{"compound": "Sc6WO12", "space_group": "R-3", "method": "r2SCAN", "C15 [GPa]": 14.3}
{"compound": "CuPt3Rh4", "space_group": "C2/m, #12", "method": "r2SCAN", "real part of the dielectric constant at a wavelength of 633 nm": -27, "Im(ε) at 633 nm": 26}